Calculated properties

## BeHPO4·5H2O in P1, #1
r²SCAN+rVV10 results
cell volume: 215.2 Å³
number of atoms in the cell: 22

## VCsBr3 in P6_3/mmc, #194
DFT (PBEsol) results
unit-cell volume: 307.5 Å³
number of formula units Z: 2

## TaSi3C4 in P3m1, #156
DFT (PBE) results
volume of the unit cell: 91.47 Å³
number of formula units Z: 1

## LiB (lithium monoboride) in Fd-3m, #227
r2SCAN meta-GGA results
cell volume V (16 atoms): 112.3 Å³
volume per atom: 7.020 Å³

## GaFe2MoN in P4/mmm, #123
SevenNet-l3i5 (machine-learned potential) results
cell volume V: 57.14 Å³
number of atoms in the cell: 5

## Ir2Rh in Pnma, #62
HSE06 hybrid DFT results
unit cell volume (12 atoms): 166.0 Å³
volume per atom: 13.83 Å³

## Mn5Ge3C in P6_3/mcm, #193
DFT (PBE) results
unit-cell volume: 219.1 Å³
number of formula units Z: 2

## TlAgC2O6 in R-3, #148
r2SCAN meta-GGA results
cell volume V (hexagonal axes): 370.2 Å³
number of atoms in the cell: 30